DFT results

Q: What does r²SCAN with HSE06 band edges give for a N dopant on an O site (NO) in Y3IrO6 in R-3, no. 148 (Wyckoff site 18f, x = 0.03, y = 0.2, z = 0.89, optimal growth conditions for forming this defect) (remark: further charges may be stable)?
A: The formation energy with the Fermi level at midgap is 2.59 eV.

Task: estimate the r²SCAN with HSE06 band edges result for a C dopant on an O site (CO) in Zr2ON2 in P1, no. 1 (1a site (0.29, 0.3, 0.82), most favorable growth conditions for the defect) (remark: further charges may be stable).
Answer: formation energy with the Fermi level at midgap 3.51 eV